r2SCAN predicts that La₄Zn₃Si₅ [P6̄m2, no. 187] has an energy above the ground-state hull of 19 meV atom⁻¹, an atomisation energy per atom of 4.37 eV per atom, a total DOS at the Fermi energy of 0.50 per eV per atom, a band-structure Sommerfeld coefficient γ_band of 14.2 mJ/(mol K²) and a D_calc of 5.55 g/cc. r2SCAN predicts that MoFeP2 [P63/mmc] has an energy above the ground-state hull of 43 meV atom⁻¹, an atomisation energy per atom of 4.80 eV per atom, a total DOS at the Fermi energy of 0.32 per eV per atom, a band-structure Sommerfeld coefficient γ_band of 3.04 mJ/(mol K²) and a D_calc of 6.62 g/cc. r2SCAN gives orthorhombic SrUO₄ a S_vib at 50 K of 15.0 J/(mol K), a S_vib at 100 K of 46.2 J/(mol K), a S_vib at 200 K of 105.0 J/(mol K), a S_vib at 298 K of 150.6 J/(mol K), a S_vib at 600 K of 244.2 J/(mol K) and a S_vib at 1000 K of 318.0 J/(mol K). Measurements on SrUO4 (α (rhombohedral), R-3m) find a standard entropy of 153.15 J/(mol K) (298.15 K, low-temperature calorimetry). r2SCAN, quasi-harmonic to first order, at constant pressure, with the electrons' part, if any gives α-Ta2C [P-3m1] a r2SCAN isobaric heat capacity at 300 K of 60.3 J/(mol K). Measurements on Ta2C (P-3m1) find a heat capacity of 60.95 J/(mol K) (298.15 K).